Computed values

At the DFT-r2SCAN level, Pd5Au4 (C2/m) (remark: metallic, and in good metals electrons carry most of the heat) shows a bulk over shear modulus of 5.18, a longitudinal sound speed of 3.76 km/s, a transverse sound speed of 1.47 km/s, a mean sound speed of 1.67 km/s, a Debye temperature of 197 K and a minimum lattice thermal conductivity of 0.59 W/(m K).
According to r²SCAN+rVV10, bilayer TaNi2Te3 has a normal stiffness of 54.7 GPa/nm, a shear stiffness of 15.3 GPa/nm and a gap between the layers' outermost nuclei of 3.131 Å.
At the r²SCAN+rVV10 level, C14H12AgN3O5 (P-1) shows a field gradient Vzz (Ag) of 17.7 ×10²¹ V/m² and a field gradient's asymmetry (Ag) of 0.65.
According to r²SCAN+rVV10, an excess electron self-trapped as a small polaron in K₄BeP₂ (R-3m) (remark: no self-trapped carrier was found) has a trapping energy of 0.00 eV.
At the MACE-MPA-0 (machine-learned potential) level, Sc₂AlO (P6₃/mmc) shows a formation energy of -1.70 eV per atom.
According to DFT-r2SCAN, As2O5 (P41212) (at 600 K) has a lattice thermal conductivity of 2.5 W/(m K), an isotopically pure lattice thermal conductivity of 2.6 W/(m K), a lattice thermal conductivity in 100 nm grains of 2.3 W/(m K), a lattice thermal diffusivity of 0.85 mm²/s, an isochoric heat capacity of 3.00 MJ/(m³ K) and a heat capacity weighted anharmonic linewidth percent of frequency of 4.3.
At the r²SCAN with HSE06 band edges level, S_Hg in Ag₂HgSiS₄ (I-42m) (remark: further charges may be stable) shows a zero phonon line (hole capture at charge -2) of 1.16 eV, a relaxation energy (hole capture at charge -2) of 0.22 eV, a mean phonon energy (hole capture at charge -2) of 37 meV, a lower bound on the Huang Rhys factor (hole capture at charge -2) of 5.9, a classical barrier to nonradiative capture (hole capture at charge -2) of 1.01 eV and an emission peak if radiative (hole capture at charge -2) of 0.94 eV.
At the r²SCAN+rVV10 level, Ni4Cu4Bi3Sb (Fm-3m) shows a density of 10.46 g/cm³, a cohesive energy of 3.87 eV/atom and a states at Fermi level of 0.593 per eV per atom.